First-principles data

With HSE06 with spin–orbit coupling, we obtain for holes in ZnGa$_{2}$Te$_{3}$S [#1] a largest ratio of power factor to scattering time at 300 K with a thermopower of at least 100 μV/K in magnitude of 4.5 ×10¹⁰ W/(m K² s) and a largest ratio of power factor to scattering time at 600 K with a thermopower of at least 100 μV/K in magnitude of 29 ×10¹⁰ W/(m K² s). With r2SCAN, we obtain for Ti$_{2}$CrCoPt$_{2}$Al$_{2}$ [#115] a net magnetic moment μ of 0.12 Bohr magnetons per atom. Calculations on CH$_{4}$N$_{6}$ [#14] with r2SCAN+rVV10 yield an average electron effective mass of 9.60 mₑ. With DD-RSH-CAM, we obtain for Cs$_{4}$BiAsO$_{5}$ [#8] (with the lattice vectors of Cs$_{4}$BiSbO$_{5}$) an E$_{onset}$ (α = 10 μm⁻¹) of 4.979 eV, an optical reflectivity at a wavelength of 589 nm of 7.245 %, a real part of the complex refractive index at 589 nm of 1.737, an absorption index k at 589 nm of 0.000, a real part of the complex refractive index at 193 nm of 2.136 and an absorption index k at 193 nm of 0.427. Calculations on holes in BaCuN [#15] with r2SCAN with spin–orbit coupling (remark: The undoped crystal's own electrons and holes change the coefficient by 10 μV/K or more up to 10²⁰ per cm³ at 300 K, up to 10²⁰ at 600 K and up to 10²¹ at 900 K, and the second set's often at heavier doping and lower temperature too. Those values, of which some even have their sign reversed, hang on the gap, and on giving electrons and holes the same relaxation time. r2SCAN can close a real gap. HSE06 gives these bands a gap of 0.55 eV) yield a maximum PF/τ at 300 K of 3.4 ×10¹⁰ W/(m K² s), a maximum PF/τ at 600 K of 8.4 ×10¹⁰ W/(m K² s) and a maximum PF/τ at 900 K of 8.2 ×10¹⁰ W/(m K² s). With HSE06, we obtain for K2PdO3 [P63/mcm] a computed E$_{g}$ of 3.36 eV. With r2SCAN, we obtain for Sc$_{3}$Au$_{4}$Zn [#123] a formation energy from the elements of -0.73 eV atom⁻¹. With r2SCAN+rVV10, we obtain for Li$_{3}$Sb(111) covered by Pt$_{2}$B(0001) (remark: this method failed a lab check: work of separation) a work of interfacial separation of 1.96 J/m2. With r2SCAN+rVV10, we obtain for Sr$_{3}$Bi$_{2}$Te$_{2}$S$_{4}$ [#166] (temp. 600 K) a cutoff frequency for 50% of the phonon heat transport of 36 cm^-1 and a cutoff frequency for 90% of the phonon heat transport of 111 cm^-1. With HSE06, we obtain for K$_{3}$Li$_{2}$F$_{6}$ [#69] a computed E$_{g}$ of 0.00 eV. With r2SCAN, we obtain for Ba2Pd6GeTe [C2/m] a Ge 4p orbital occupancy per atom of 3.0, a barycentre of the filled part of the Ge 4p band referenced to the Fermi energy of -3.28 eV, a Te 5s orbital occupancy per atom of 1.7, a barycentre of the filled part of the Te 5s band referenced to the Fermi energy of -12.58 eV, a Te 5p orbital occupancy per atom of 4.5 and a barycentre of the filled part of the Te 5p band referenced to the Fermi energy of -4.24 eV. With r2SCAN, we obtain for BaCaZn [I4mm] an intraband plasma frequency of 3.25 eV, a Fermi-surface rms average of v$_{F}$ of 4.68 ×10⁵ m/s, a ρ$_{0λ}$ product of 23.6 ×10⁻¹⁶ Ω m², an ω$_{p}$,min of 2.87 eV, a largest principal plasma frequency of 3.42 eV and a product of resistivity and electron mean free path along the most favourable axis of 20.9 ×10⁻¹⁶ Ω m².